1. CrFeGe2 in P2_1, #4: DFT (r2SCAN) Cr 3d projected DOS at the Fermi level (states/eV per Cr atom) 0.37, Fe 3d projected DOS at the Fermi level (states/eV per Fe atom) 0.55, Ge 4s projected DOS at the Fermi level (states/eV per Ge atom) 0.008, Ge 4p projected DOS at the Fermi level (states/eV per Ge atom) 0.064
2. Ca3Ga2Zn in Cmmm, #65: DFT (r2SCAN) Ca 3d projected DOS at the Fermi level (states/eV per Ca atom) 0.38, Zn 3d projected DOS at the Fermi level (states/eV per Zn atom) 0.006, Ga 4s projected DOS at the Fermi level (states/eV per Ga atom) 0.033, Ga 4p projected DOS at the Fermi level (states/eV per Ga atom) 0.60
3. Sc4SiPTe2 in P2/m: DFT (r2SCAN) Sc 3d projected DOS at the Fermi level (states/eV per Sc atom) 0.56, Si 3p projected DOS at the Fermi level (states/eV per Si atom) 0.073, P 3p projected DOS at the Fermi level (states/eV per P atom) 0.037, Te 5s projected DOS at the Fermi level (states/eV per Te atom) 0.001, Te 5p projected DOS at the Fermi level (states/eV per Te atom) 0.062
4. Mn6Co5Ga in Cmmm: DFT (r2SCAN) Mn 3d projected DOS at the Fermi level (states/eV per Mn atom) 0.36, Co 3d projected DOS at the Fermi level (states/eV per Co atom) 0.38, Ga 4s projected DOS at the Fermi level (states/eV per Ga atom) 0.025, Ga 4p projected DOS at the Fermi level (states/eV per Ga atom) 0.13
5. AuCa3Sb2 in Pnma, #62: r²SCAN+rVV10 Ca 3d projected DOS at the Fermi level (states/eV per Ca atom) 0.31, Au 5d projected DOS at the Fermi level (states/eV per Au atom) 0.041, Sb 5s projected DOS at the Fermi level (states/eV per Sb atom) 0.009, Sb 5p projected DOS at the Fermi level (states/eV per Sb atom) 0.14
6. BaPd2Si in Pmmn, #59: DFT (r2SCAN) Ba 5d projected DOS at the Fermi level (states/eV per Ba atom) 0.39, Pd 4d projected DOS at the Fermi level (states/eV per Pd atom) 0.18, Si 3p projected DOS at the Fermi level (states/eV per Si atom) 0.43
7. Bi2Sc in I4/mmm, #139: r²SCAN+rVV10 Sc 3d projected DOS at the Fermi level (states/eV per Sc atom) 0.55, Bi 6s projected DOS at the Fermi level (states/eV per Bi atom) 0.014, Bi 6p projected DOS at the Fermi level (states/eV per Bi atom) 0.26
8. AuHf4Zn in P4/mmm, #123: DFT (r2SCAN) Hf 5d projected DOS at the Fermi level (states/eV per Hf atom) 0.58, Au 5d projected DOS at the Fermi level (states/eV per Au atom) 0.070, Zn 3d projected DOS at the Fermi level (states/eV per Zn atom) 0.014
9. Rh5Zn4Al in P4/mmm: DFT (r2SCAN) Rh 4d projected DOS at the Fermi level (states/eV per Rh atom) 0.56, Zn 3d projected DOS at the Fermi level (states/eV per Zn atom) 0.020, Al 3p projected DOS at the Fermi level (states/eV per Al atom) 0.15
10. GaRh3V12 in Pmmm, #47: DFT (r2SCAN) V 3d projected DOS at the Fermi level (states/eV per V atom) 0.76, Rh 4d projected DOS at the Fermi level (states/eV per Rh atom) 0.24, Ga 4s projected DOS at the Fermi level (states/eV per Ga atom) 0.014, Ga 4p projected DOS at the Fermi level (states/eV per Ga atom) 0.10
11. PdPt6U in P4/mmm, #123: DFT (r2SCAN) U 6d projected DOS at the Fermi level (states/eV per U atom) 0.16, U 5f projected DOS at the Fermi level (states/eV per U atom) 1.10, Pd 4d projected DOS at the Fermi level (states/eV per Pd atom) 0.58, Pt 5d projected DOS at the Fermi level (states/eV per Pt atom) 0.58
12. AsCoNb2 in P2_1/m, #11: DFT (r2SCAN) Nb 4d projected DOS at the Fermi level (states/eV per Nb atom) 0.48, Co 3d projected DOS at the Fermi level (states/eV per Co atom) 0.65, As 4s projected DOS at the Fermi level (states/eV per As atom) 0.007, As 4p projected DOS at the Fermi level (states/eV per As atom) 0.073